Computed values

Sc2Ni2In [Cmmm, no. 65]
functional: r2SCAN meta-GGA
bulk modulus: 99 GPa

C6H12N2O2S [P-1, no. 2]
functional: r²SCAN+rVV10
bulk modulus: 14 GPa

CaCu2SnO4 [C2/m, no. 12]
functional: r2SCAN meta-GGA
bulk modulus: 115 GPa

A-La2O3
functional: r²SCAN0
bulk modulus: 128 GPa
measured: bulk modulus = 113 GPa (A-type hexagonal)

Zr5Au3 [P4/mmm]
functional: r2SCAN meta-GGA
bulk modulus: 129 GPa

Cu6Zn2Ge [P-1, no. 2]
functional: r2SCAN meta-GGA
bulk modulus: 139 GPa

K2Nb5O9 [P4/mmm, no. 123]
functional: r2SCAN meta-GGA
bulk modulus: 197 GPa

Cs2Mo7O22 [C2/c, no. 15]
functional: r2SCAN meta-GGA
bulk modulus: 23 GPa

Ba2V3O9 [P2_1, no. 4]
functional: r²SCAN+U
bulk modulus: 54 GPa

beta-brass (CuZn) [Pm-3m]
functional: r2SCAN meta-GGA
bulk modulus: 136 GPa
measured: bulk modulus = 116.1 GPa (298 K, adiabatic, from single-crystal elastic constants, ultrasonic)

CoMn3O8 [R-3m]
functional: r²SCAN+U+rVV10
bulk modulus: 80 GPa

VBSe3 [R-3]
functional: r²SCAN+rVV10
bulk modulus: 48 GPa

Cs5TlSc2(BO3)4 [P1]
functional: r2SCAN meta-GGA
bulk modulus: 26 GPa

Zr2Ti2Ag [Cmme], 2 + 2 superlattice
functional: MACE-MPA-0 (machine-learned potential)
remark: doubtful: it relaxed to a cell whose proportions differ from the given one's by over 8%
bulk modulus: 100 GPa

SrTlB2O6 [R-3, no. 148]
functional: MACE-MPA-0 (machine-learned potential)
bulk modulus: 72 GPa

zircon-type LuAsO4
functional: r2SCAN meta-GGA
bulk modulus: 151 GPa

Hf2Zn2GeSi [C2/m, no. 12]
functional: r2SCAN meta-GGA
bulk modulus: 126 GPa

Sn2Ge3C [P3m1, no. 156]
functional: MACE-MPA-0 (machine-learned potential)
bulk modulus: 62 GPa

CaTiN2 [Pmmn, no. 59]
functional: r2SCAN meta-GGA
bulk modulus: 131 GPa

K3Nd(C2O4)3·3H2O [P-1, no. 2]
functional: r²SCAN+rVV10
bulk modulus: 31 GPa

Mg8Al11Sn8As27 [I-4, no. 82]
functional: r²SCAN+rVV10
bulk modulus: 62 GPa

NiGa2S4 [C2, no. 5]
functional: r2SCAN meta-GGA
bulk modulus: 52 GPa

La2MgGeN [P4/mmm, no. 123]
functional: r2SCAN meta-GGA
bulk modulus: 79 GPa

BaCu2Si [R-3m]
functional: GGA-PBEsol
bulk modulus: 65 GPa

MoMnFeAl [F-43m, no. 216]
functional: r2SCAN meta-GGA
bulk modulus: 150 GPa

NaLiB2N2H10 [P-1]
functional: r2SCAN meta-GGA
bulk modulus: 16 GPa

NaPbIrH6 [F-43m, no. 216]
functional: vdW-DF-cx
bulk modulus: 42 GPa

NbRu6Si5 [Cmmm]
functional: PET-OMat-S (machine-learned potential)
bulk modulus: 239 GPa

Nb2PdIn [Pmma, no. 51]
functional: r2SCAN meta-GGA
bulk modulus: 153 GPa

Sc2Mg7 [P-31m, no. 162]
functional: r2SCAN meta-GGA
bulk modulus: 42 GPa

PdPt3Ag2 [P-3m1, no. 164]
functional: r2SCAN meta-GGA
bulk modulus: 195 GPa

TiGe6NbMoF24 [P1]
functional: r²SCAN+U+rVV10
bulk modulus: 19 GPa